First-principles data

With r2SCAN meta-GGA, we obtain for NbHf3O8 [#65] a largest Nb–ligand distance in the first coordination shell of 2.172 angstrom.